Calculated properties

According to r²SCAN, a neutral Ir vacancy (site 3 of 5) in Nb5Ir7 (Pmm2) (24-atom simulation cell, Ir-rich chemical potentials) has an energy of formation of 2.5 eV.
At the HSE06 level, the (10-10) surface of SrAl2O4 (P63) (ending in 2 O over O, from the bulk band edges) shows a VBM depth below vacuum of 7.2 eV.
According to r2SCAN+rVV10, CaBi5 (Cmmm) has a R at λ = 450 nm of 73 %, a R at λ = 550 nm of 75 %, a R at λ = 633 nm of 73 % and a R at λ = 650 nm of 72 %.
At the r²SCAN level, Li2BaSi (Pmmn) shows an interband transition threshold of 0.58 eV, an opaque-surface solar absorptance α_sol of 58 %, a visible light transmission (VLT) through a 10 nm film of 29 %, a spectral width of the hyperbolic regime of 0.00 eV and an avg. Im ε_inter for λ from 800 to 2500 nm of 5.5.
According to r²SCAN, CuZnAl (Pnma) has a shortest Cu–Zn distance of 2.47 Å and a shortest Cu–Al distance of 2.48 Å.
At the r²SCAN level, fassinaite (Pb2(CO3)(S2O3)) shows a calculated direct band gap with SOC of 2.97 eV.
According to r²SCAN, BaRh2O6 (P-31m) has an unscreened plasma frequency of 0.43 eV, a square root of the mean-square Fermi velocity of 1.03 ×10⁵ m/s, a ρ·λ of 328 ×10⁻¹⁶ Ω m², a minimum plasma energy ħω_p of 0.35 eV, a ħω_p (max) of 0.46 eV and a ρλ product along the best axis of 320 ×10⁻¹⁶ Ω m².
According to r2SCAN+rVV10, Tl2TiBr6 (Fm-3m) has an E above hull of 0.0 meV per atom, a cohesive energy per atom of 3.27 eV/atom, a density of 5.83 g/cm3 and an E_form (SOC) of -1.165 eV/atom.
At the PET-OMAD-S (machine-learned potential) level, SrFe2P2 (I4/mmm) shows an isotropic shear modulus μ (Hill approximation) of 57.56 GPa, a Young's modulus E in the Hill approximation of 142.3 GPa, a C11 of 216.3 GPa, a C12 of 62.45 GPa, a C13 of 61.91 GPa and a C33 of 86.73 GPa.
According to r2SCAN+rVV10, Bi4SiTe7 (P-3m1) has a principal component of the electric field gradient at the silicon site of 0.151 ×10²¹ V/m² and an EFG asymmetry parameter η at the Si site of 0.00.
At the r²SCAN level, Heusler LiNi2Sn shows a temperature coefficient of resistivity at 300 K of 0.35 % per K, an electrical resistivity at 77 K of 1.8 micro-ohm cm, a 8 nm wire resistivity at 300 K along the best of three axes of 21 micro-ohm cm, a current-weighted MFP at 300 K of 11 nm, a Drude scattering time τ at 300 K of 12 fs and an electronic part of the thermal conductivity at 300 K derived from the electrical resistivity via the W–F law of 79 W/(m·K).
At the r²SCAN level, AgBi3O4Cl2 (Amm2) shows an average atomic basin volume of silver from Bader analysis of 18.9 Å3, an average atomic basin volume of bismuth from Bader analysis of 19.6 Å3, an average atomic basin volume of oxygen from Bader analysis of 12.8 Å3 and an average atomic basin volume of chlorine from Bader analysis of 27.7 Å3.